Computed values

We ran DFT-r2SCAN on SrRu(BO3)2 (R-3) and found that its gap slope with pressure is -4.3 meV/GPa, its calculated gap slope with log volume is 0.49 eV, its calculated least direct gap slope with log volume is 0.41 eV, its log moment slope with log volume is 0.14 and its hydrostatic bulk modulus is 114 GPa.

We ran r2SCAN+rVV10 on a neutral Hf vacancy in 1T-HfSe2 (P-3m1) and found that its change of the net moment by a vacancy is 0.00 μB.

When Fr2Pu2O7 (C2/m) is calculated with r2SCAN+U, the energy above hull is 0.0 meV/atom and the density is 7.93 g/cm³.

We ran PBEsol+D3(BJ) on sphalerite-type cadmium telluride (shear strain of +1.12% between the [001] and [110] directions) and found that its energy relative to the unstrained cell is 0.259 meV/atom and its shear stress is 0.222 GPa.

When Hf3Pt2PdAl3 (P-62m) is calculated with DFT-PBEsol, the elastic constant C33 is 202.2 GPa, the elastic constant C44 is 104.8 GPa, the Poisson's ratio (Hill average) is 0.303, the longitudinal speed of sound in a polycrystal is 4.744 km/s, the transverse speed of sound in a polycrystal is 2.521 km/s and the elastic Debye temperature is 325.4 K.

We ran PET-OMAD-S (machine-learned potential) on orthorhombic dicobalt nitride (Co2N) (#58) and found that its lowest optical phonon at the zone centre (negative if imaginary) is 121.5 cm⁻¹.

We ran r2SCAN+D3(BJ) on monoclinic Ta2S5 (#15) and found that its formation energy is -1.0 eV/atom.

We ran DFT-r2SCAN on trigonal Fe2Sr3GeO9 (#164) and found that its Curie Weiss temperature is 761 K.

When tetragonal Pd2IrSc3 (#123) is calculated with DFT-r2SCAN, the shear modulus is 45.6 GPa, the Young's modulus is 123 GPa, the Poisson ratio is 0.35, the density is 8.59 g/cm³, the hydrostatic bulk modulus is 137 GPa and the universal anisotropy index is 0.30.

When chalcopyrite CuBSe2 (I-42d) is calculated with DFT-r2SCAN, the electrons per atom (filled shells, Cu 3d) is 9.8, the band centre from the valence band top (filled shells, Cu 3d) is -2.19 eV, the electrons per atom (filled shells, B 2p) is 2.3, the electrons per atom (filled shells, Se 4p) is 4.3 and the band centre from the valence band top (filled shells, Se 4p) is -4.54 eV.

When SrLaAgTe2S (Cmcm) is calculated with r2SCAN+rVV10, the elastic constant (C44) is 24.7 GPa, the elastic constant (C55) is 24.6 GPa and the elastic constant (C66) is 32.9 GPa.

When cubic Fe3ScC (#221) is calculated with DFT-r2SCAN, the largest spin moment within a sphere is 2.02 μB.

When a pair made of Zn-site Ag and Zn-site In in wurtzite zinc oxide (#186) is calculated with DFT-HSE06, the binding energy (positive if they attract) (Fermi level at the valence band's top) is -0.13 eV, the binding energy (positive if they attract) (Fermi level at mid-gap) is 0.51 eV, the binding energy (positive if they attract) (Fermi level at the conduction band's bottom) is 0.51 eV and the binding energy (positive if they attract) (between neutral defects) is 1.90 eV.

When Ga-site Al (site 8 of 8) in trigonal ordered GaAs0.875Sb0.125 (#156) (12.5% Al-doped) is calculated with DFT-r2SCAN, the calculated gap between filled and empty levels is 0.178 eV and the calculated widest gap near the Fermi level is 0.230 eV.

When Hg-site Cr in cubic Hg3Se2Cl2 (#199) (growth conditions most conducive to defect formation) is calculated with r2SCAN+rVV10 with HSE06 band edges (remark: further charges may be stable), the formation energy with Fermi level in mid gap is 0.00 eV.

We ran DFT-r2SCAN on a neutral vacancy on the Ni sublattice in orthorhombic NiLaSi2 (#63) (Ni-rich growth conditions) and found that its unrelaxed formation energy is 2.27 eV and its change of net moment is 0.0 μB.

When Ca3SeS2 (P-3m1) is calculated with DFT-r2SCAN, the bulk modulus is 58 GPa.

When orthorhombic C5H2N4 (#29) is calculated with r2SCAN+rVV10, the elastic constant (C11) is 34.7 GPa, the elastic constant (C12) is 18.9 GPa, the elastic constant (C13) is 9.9 GPa, the elastic constant (C22) is 41.2 GPa, the elastic constant (C23) is 16.6 GPa and the elastic constant (C33) is 20.8 GPa.

We ran r2SCAN + spin-orbit coupling on valence-band holes in trigonal Ag2BaSe2 (#164) (remark: The undoped crystal's own electrons and holes change the coefficient by 10 μV/K or more up to 10¹⁸ per cm³ at 900 K, and the second set's often at heavier doping and lower temperature too. Those values hang on the gap, and on giving electrons and holes the same relaxation time. r2SCAN usually makes a gap too narrow. HSE06 gives these bands a gap of 1.50 eV) and found that its Seebeck coefficient at 300 K (doping 1e+18 per cm³) is 433 μV/K, its Seebeck coefficient at 300 K (doping 1e+19 per cm³) is 252 μV/K, its Seebeck coefficient at 300 K (doping 1e+20 per cm³) is 130 μV/K and its Seebeck coefficient at 300 K (doping 1e+21 per cm³) is 64 μV/K.

When tetragonal Ga4InP2Sb3 (#119) is calculated with DFT-r2SCAN, the shear modulus (Hill average) is 36.31 GPa, the Young's modulus (Hill average) is 90.97 GPa, the elastic constant C11 is 118.8 GPa, the elastic constant C12 is 21.81 GPa and the elastic constant C13 is 43.56 GPa.

We ran DFT-r2SCAN on InPSe3S (P1) and found that its mean electronic permittivity is 6.30, its mean static permittivity is 9.6, its mean polar phonon is 22 meV and its mean phonon is 24 meV.

We ran DFT-HSE06 on cubic In4Pt3Pd (#229) and found that its density of states within about 0.2 eV of the Fermi level is 0.289 states/eV per atom.

We ran DFT-PBEsol on tetragonal Ir8Si (#139) (with the lattice vectors of Ni8Si) and found that its density of states within about 0.2 eV of the Fermi level is 0.727 states/eV per atom, its shear modulus (Hill average) is 425.4 GPa, its Young's modulus (Hill average) is 1145 GPa, its elastic constant C11 is 1967 GPa, its elastic constant C12 is 712.5 GPa and its elastic constant C13 is 1039 GPa.

When L12 YPd3 (Pm-3m) is calculated with DFT-r2SCAN, the mean Bader basin volume (Y) is 13.2 Å³ and the mean Bader basin volume (Pd) is 18.5 Å³.

When trigonal zirconium tungsten molybdate (ZrWMoO8) (#156) is calculated with r2SCAN+rVV10 and r2SCAN, the electron Frohlich coupling is 2.48, the electron polaron binding is 190 meV, the electron polaron mass is 1.8 m_e, the hole Frohlich coupling is 5.38, the hole polaron binding is 434 meV and the mean longitudinal polar phonon is 74 meV.

When tetragonal Zr2Sr3O7 (#139) is calculated with DFT-r2SCAN, the field gradient Vzz (Zr) is -0.20 ×10²¹ V/m², the field gradient's asymmetry (Zr) is 0.00, the quadrupole coupling size (Zr) is 0.871 MHz and the highest NQR line (Zr) is 0.261 MHz.

When rhombohedral Ce3PbCs3Te8 (#166) is calculated with r2SCAN+rVV10, the electrons per atom (filled shells, Ce 4f) is 1.1, the band centre from the Fermi level (filled shells, Ce 4f) is -0.57 eV, the electrons per atom (filled shells, Te 5s) is 1.7, the band centre from the Fermi level (filled shells, Te 5s) is -10.15 eV, the electrons per atom (filled shells, Te 5p) is 4.6 and the band centre from the Fermi level (filled shells, Te 5p) is -1.59 eV.

We ran DFT-r2SCAN on skutterudite Fe4PrSb12 and found that its shear modulus is 60.4 GPa, its Young's modulus is 143 GPa, its Poisson ratio is 0.19, its density is 7.84 g/cm³, its hydrostatic bulk modulus is 76.1 GPa and its universal anisotropy index is 0.26.

We ran DFT-r2SCAN on orthorhombic Cr2NbP (#63) and found that its electrons per atom (filled shells, Nb 4d) is 4.4, its band centre from the Fermi level (filled shells, Nb 4d) is -2.44 eV, its electrons per atom (filled shells, Cr 3d) is 5.1, its band centre from the Fermi level (filled shells, Cr 3d) is -2.18 eV, its electrons per atom (filled shells, P 3p) is 3.7 and its band centre from the Fermi level (filled shells, P 3p) is -5.18 eV.

We ran r2SCAN+rVV10 on La4YP5 (I4/m) and found that its sunlight absorbed by an opaque piece is 66 %, its daylight through a 10 nm film is 47 %, its width of hyperbolic range is 0.00 eV and its mean interband ε2 from 800 to 2500 nm is 9.3.

When CoNi (Pmma) (at 5 GPa) is calculated with DFT (LDA) (remark: doubtful), the magnetocrystalline anisotropy (positive for an easy axis) is -0.006 meV/atom and the magnetocrystalline anisotropy per volume (positive for an easy axis) is -0.101 MJ/m³. In the lab, Co0.5Ni0.5 (alloy, Fm-3m) at ambient pressure shows a magnetic anisotropy constant of -0.0108 MJ/m³ (293 K, K1; composition in %).

When triclinic GaHI4 (#2) is calculated with r2SCAN+rVV10, the quadrupole coupling size (H) is 0.031 MHz and the highest NQR line (H) is 0.024 MHz.